| compound | symmetry | theory | volume [Å³/atom] |
|---|---|---|---|
| monoclinic STe5Y6 | C2/m, monoclinic | r2SCAN+rVV10 | 27.7 |